Task: estimate the r²SCAN+rVV10 result for Fe3Mn4Sb3 (I4/mmm, no. 139) (remark: the magnetic order is undecided).
Answer: largest atomic moment 3.53 μB, magnetisation 0.21 T, size of the spin polarisation at Fermi level 21 % and lead of parallel spins over the best other order -5 meV per magnetic atom

Q: What does r²SCAN+U give for Co2LiP5O15 (Pc, no. 7) (remark: the magnetic order is undecided)?
A: The largest atomic moment is 2.61 μB, the magnetisation is 0.00 T and the lead of parallel spins over the best other order is -1 meV per magnetic atom.

Task: estimate the DFT (r2SCAN) result for Ir2La2O7 (Fd-3m, no. 227) (remark: the magnetic order is undecided).
Answer: largest atomic moment 0.35 μB, magnetisation 0.00 T, size of the spin polarisation at Fermi level 0.00 % and lead of parallel spins over the best other order -3 meV per magnetic atom

Task: estimate the r²SCAN+U result for SnMnZnO4 (P4122, no. 91).
Answer: largest atomic moment 4.18 μB, magnetisation 0.00 T and lead of parallel spins over the best other order -34 meV per magnetic atom

Task: estimate the DFT (r2SCAN) result for CrPa2Si2 (C2/m, no. 12).
Answer: largest atomic moment 2.71 μB, magnetisation 0.00 T, size of the spin polarisation at Fermi level 0.00 % and lead of parallel spins over the best other order -155 meV per magnetic atom

Task: estimate the r²SCAN+rVV10 result for Ag4NiTe4 (P-1) (remark: the magnetic order is undecided).
Answer: largest atomic moment 0.51 μB, magnetisation 0.02 T, size of the spin polarisation at Fermi level 18 % and lead of parallel spins over the best other order 0.0 meV per magnetic atom

Task: estimate the DFT (PBEsol) result for Cu2Pd3Ni (P-3m1, no. 164).
Answer: largest atomic moment 0.82 μB, magnetisation 0.20 T, size of the spin polarisation at Fermi level 67 % and lead of parallel spins over the best other order 14 meV per magnetic atom

Task: estimate the r²SCAN+rVV10 result for AuSb2O6 (C2/m, no. 12).
Answer: largest atomic moment 0.50 μB, magnetisation 0.00 T and lead of parallel spins over the best other order -51.6 meV per magnetic atom